Calculated properties

According to PET-OMAD-S (machine-learned potential), Sc<sub>3</sub>BN<sub>4</sub> (space group Amm2) has a unit cell volume of 173.8 Å³ and a number of formula units Z of 2.
According to MACE-MPA-0 (machine-learned potential), W3NbSi8 (space group Cmmm) has a unit cell volume of 330.0 Å³ and a number of atoms in the cell of 24.
At the r2SCAN+rVV10 level, KTlS (space group P21/m) shows a unit cell volume of 184.0 Å³ and a number of formula units Z of 2.
According to r2SCAN+U, Mn<sub>2</sub>HgSr<sub>4</sub>O<sub>9</sub> (space group P321) has a unit cell volume (Z = 3) of 646.6 Å³.
At the DFT-LDA level, Al<sub>4</sub>AsSb<sub>3</sub> (space group Amm2) shows a unit cell volume of 428.9 Å³ and a number of formula units Z of 2.
At the r2SCAN meta-GGA level, Cs2MgH4 (space group I4/mmm) shows a unit cell volume (14 atoms) of 273.6 Å³.
According to rigid-ion Morse (force field), 1T-NiLi<sub>2</sub>O<sub>2</sub> has a unit cell volume (Z = 1) of 42.91 Å³.
According to r2SCAN+U, FeK<sub>2</sub>F<sub>5</sub> (space group C2/m) has a unit cell volume of 476.5 Å³ and a number of atoms in the cell of 32.
According to DFT (PBE), SbAsO3 (space group P21/c) has a unit cell volume (20 atoms) of 370.0 Å³.
According to DFT (PBEsol), CuTaO3 (space group R-3c) has a unit cell volume (hexagonal axes, Z = 6) of 328.6 Å³.
At the r2SCAN+rVV10 level, La<sub>5</sub>Na<sub>3</sub>Cl<sub>18</sub> (space group P-6) shows a unit cell volume (26 atoms) of 640.6 Å³.
According to revTPSS, orthorhombic ZrCaO<sub>3</sub> (space group Pnma) has a unit cell volume (Z = 4) of 259.6 Å³.
At the r2SCAN meta-GGA level, rock-salt GaN (space group Fm-3m) shows a unit cell volume of 74.96 Å³ and a number of formula units Z of 4.
At the DFT (PBE) level, CsCl-type RhMg shows a unit cell volume of 30.43 Å³ and a number of atoms in the cell of 2.
At the r2SCAN+rVV10 level, CuAu-I ordered GaInAs<sub>2</sub> shows a unit cell volume of 100.9 Å³ and a number of formula units Z of 1.
At the DFT (PBEsol) level, FeNi<sub>3</sub> (space group I4/mmm) shows a unit cell volume of 84.63 Å³, a number of formula units Z of 2 and a volume per atom of 10.58 Å³.